First-principles data

Task: estimate the TM result for tetragonal Zr$_4$FeCo [#97].
Answer: unit cell volume (12 atoms) 219.1 Å³ and volume per atom 18.26 Å³